Computed values

When plutonium monoselenide (space group Pm-3m) is calculated with vdW-DF2, the Debye temperature from elastic constants is 175.4 K.

We ran HSE on Nb5Mn (space group Cmmm) and found that its Debye temperature from elastic constants is 288.6 K.

When WRuNi2 (space group P4/mmm) is calculated with PET-OMat-S (machine-learned potential), the Debye temperature from elastic constants is 409.9 K.

We ran GGA-PBEsol on Zr2TiHfO8 (space group Imm2) and found that its Debye temperature from elastic constants is 579.0 K.